Task: estimate the r2SCAN result for AgCrHfSe4 [Imma].
Answer: distance to the next valence band of its spin 0.00 eV

Q: What does TM give for CrAs2 [Pnnm] (parallel spins)?
A: The largest spin moment on one atom is 1.986 μB.

Q: What does r2SCAN give for Ba4InSn3 [Pmm2]?
A: The colour CIELAB (L*) is 72, the colour CIELAB (a*) is 1, the colour CIELAB (b*) is 0.00 and the colour CIELAB (C*) is 1.

Task: estimate the r2SCAN result for Ti3Ir2CuGaAl2 [Amm2].
Answer: log moment slope with log volume 1.73 and hydrostatic bulk modulus 177 GPa